DFT results

Task: estimate the HSE06 result for BaTiS4 [No. 15].
Answer: volume of the unit cell (24 atoms) 666.9 Å³

Q: What does GGA-PBEsol give for ScNiSn [Pnma]?
A: The volume of the unit cell is 210.9 Å³ and the number of formula units Z is 4.

Q: What does r²SCAN give for Ga8SbAs7 [No. 216]?
A: The volume of the unit cell is 1503 Å³ and the number of formula units Z is 4.

Task: estimate the r²SCAN result for CuBiHfS4 [No. 74].
Answer: volume of the unit cell 619.9 Å³, number of formula units Z 4 and volume per atom 22.14 Å³

Task: estimate the r²SCAN+rVV10 result for Sn3S13 [No. 11].
Answer: volume of the unit cell (64 atoms) 1574 Å³

Task: estimate the N12 result for Na2BaSrAs2 [No. 115].
Answer: volume of the unit cell 193.6 Å³, number of formula units Z 1 and volume per atom 32.27 Å³

Task: estimate the r²SCAN result for EuCu5Al7 [No. 44].
Answer: volume of the unit cell 386.1 Å³ and number of formula units Z 2

Q: What does r²SCAN+rVV10 give for Ru2PtCuAl2 [No. 5]?
A: The volume of the unit cell is 162.8 Å³ and the number of atoms in the cell is 12.

Q: What does r²SCAN+D3 give for SrCd2Sb2 [P-3m1]?
A: The volume of the unit cell (5 atoms) is 150.6 Å³.

Q: What does SevenNet-l3i5 (machine-learned potential) give for Ta4Ru2C3N3 [No. 189]?
A: The volume of the unit cell (12 atoms) is 132.4 Å³ and the volume per atom is 11.03 Å³.

Task: estimate the r²SCAN result for Th3Cd2C [No. 213].
Answer: volume of the unit cell 585.1 Å³, number of formula units Z 4 and volume per atom 24.38 Å³

Task: estimate the r²SCAN result for MoFeRh14 [No. 123].
Answer: volume of the unit cell 220.0 Å³ and number of atoms in the cell 16

Q: What does r²SCANh give for Lu15MgTi7SbO40 [No. 1]?
A: The volume of the unit cell (Z = 1) is 883.2 Å³ and the volume per atom is 13.80 Å³.

Q: What does rev-vdW-DF2 give for ruthenium monoboride (RuB) [No. 109]?
A: The volume of the unit cell (Z = 4) is 81.70 Å³ and the volume per atom is 10.21 Å³.

Task: estimate the PET-OMat-S (machine-learned potential) result for In2Ga2As3P [No. 156].
Answer: volume of the unit cell 207.5 Å³, number of formula units Z 1 and volume per atom 25.94 Å³

Task: estimate the r²SCAN result for ErCoGe [No. 189].
Answer: volume of the unit cell (Z = 3) 158.6 Å³

Task: estimate the GGA-PBEsol result for ScIr2Al3 [No. 191].
Answer: volume of the unit cell (Z = 1) 96.46 Å³

Q: What does GGA-PBE give for La2Fe2In [P4/mbm]?
A: The volume of the unit cell (10 atoms) is 234.4 Å³ and the volume per atom is 23.44 Å³.

Q: What does r²SCAN+U give for CdCl2-type CoCl2 [R-3m]?
A: The volume of the unit cell (hexagonal axes, 9 atoms) is 199.3 Å³.

Q: What does r²SCAN+U give for BiMnNbO5 [P-1]?
A: The volume of the unit cell is 244.3 Å³ and the number of formula units Z is 2.

Task: estimate the PET-OMAD-S (machine-learned potential) result for Sn4CGe3 [P3m1].
Answer: volume of the unit cell 199.6 Å³, number of formula units Z 1 and volume per atom 24.95 Å³

Task: estimate the r²SCAN result for Zr4C2ON [P2/m].
Answer: volume of the unit cell (8 atoms) 100.8 Å³

Task: estimate the PET-OMat-S (machine-learned potential) result for Ti2CuAl [No. 123].
Answer: volume of the unit cell (Z = 1) 60.85 Å³

Task: estimate the r²SCAN result for Pb7Mn2Si6O21 [No. 2].
Answer: volume of the unit cell (72 atoms) 1061 Å³

Task: estimate the LDA result for PtPd2CoSi4 [No. 6].
Answer: volume of the unit cell 108.7 Å³, number of formula units Z 1 and volume per atom 13.59 Å³

Task: estimate the GGA-PBEsol result for Ag2HgSiSe2Te2 [Fmm2].
Answer: volume of the unit cell (32 atoms) 890.8 Å³

Task: estimate the r²SCAN result for tin monotelluride (SnTe) [No. 160].
Answer: volume of the unit cell (hexagonal axes, Z = 3) 197.5 Å³

Task: estimate the r²SCAN result for Cs2NbOCl5 [I4mm].
Answer: volume of the unit cell (Z = 2) 549.4 Å³

Q: What does GGA-PBEsol give for YSc4Pd5 [No. 123]?
A: The volume of the unit cell is 180.7 Å³ and the number of atoms in the cell is 10.

Task: estimate the r²SCAN result for Ca5Pd2Si [No. 140].
Answer: volume of the unit cell 843.2 Å³ and number of atoms in the cell 32

Task: estimate the r²SCAN result for Pb2GeTe2Se [No. 15].
Answer: volume of the unit cell (Z = 4) 727.9 Å³

Task: estimate the GGA-PBE result for ZrW2TiSi4 [Pmm2].
Answer: volume of the unit cell (8 atoms) 126.6 Å³